Computed values

orthorhombic SnMgN₂ (Pna2₁)
functional: r2SCAN + spin-orbit coupling
energy separation of the spin-split valence bands: 2 meV
linear spin-splitting coefficient for holes: 0.05 eV Å
conduction-band spin splitting: 0.00 meV

BaAuP (Cmcm)
functional: r2SCAN+rVV10
fraction of incident sunlight absorbed by an opaque specimen: 65 %
daylight transmission at 10 nm thickness: 42 %
hyperbolic bandwidth: 0.00 eV
average imaginary part of the interband relative permittivity (800–2500 nm): 4.2

CuAuAl2Te4 (I-4)
functional: r2SCAN+rVV10
effective mass of electrons: 0.13 m_e

hexagonal In₂ZnHf₆ (P6̄2m)
functional: r2SCAN
Drude plasma frequency: 3.87 eV
RMS Fermi velocity: 4.11 ×10⁵ m/s
bulk resistivity × electron mean free path: 14.0 ×10⁻¹⁶ Ω m²
minimum plasma frequency: 1.68 eV
maximum plasma energy ħω_p: 6.27 eV
electrical resistivity times electron mean free path (ρ·λ) for transport along the best axis: 5.50 ×10⁻¹⁶ Ω m²

LaRh3C (Pm-3m)
functional: r2SCAN
E_f: -0.41 eV per atom

hexagonal Ni₃Co (P6₃/mmc)
functional: r2SCAN
Drude plasma frequency: 6.45 eV
RMS Fermi velocity: 3.62 ×10⁵ m/s
bulk resistivity × electron mean free path: 6.79 ×10⁻¹⁶ Ω m²
minimum plasma frequency: 5.96 eV
maximum plasma energy ħω_p: 6.69 eV
electrical resistivity times electron mean free path (ρ·λ) for transport along the best axis: 6.51 ×10⁻¹⁶ Ω m²

tetragonal Ti₄CrN₅ (I4/mmm)
functional: r2SCAN
volume dependence of the magnetic moment, ∂ln m/∂ln V: 1.03
inverse volume compressibility: 286 GPa

tetragonal GaFeZr₂C (P4/mmm)
functional: HSE06
remark: not the ground state
net magnetic moment μ: 0.55 μB per atom

monoclinic In₂CuAsTe₂ (Cc)
functional: r2SCAN
net magnetic moment μ: 0.00 μB per atom

orthorhombic Ga₂Ca₅As₆ (Pbam), Te dopant on an As site, Wyckoff site 4h, x = 0.16, y = 0.1, z = 0.5, growth conditions giving the lowest defect formation energy
functional: r2SCAN with HSE06 band edges
formation energy (E_F = E_g/2): 1.03 eV

trigonal ZrGe₂O₆ (P3̄1m), temperature: 600 K
functional: r2SCAN
lattice thermal conductivity along the a axis within a single 100 nm grain: 6.4 W/(m K)
b-axis κ_ph within one 100 nm crystallite: 6.4 W/(m K)
lattice thermal conductivity κ_L of an individual 100 nm crystallite along the c axis: 5.6 W/(m K)

monoclinic Mo₃Ta₅ (C2/m)
functional: r2SCAN
average Bader volume of Ta: 16.6 Å^3
average Bader volume of Mo: 17.6 Å^3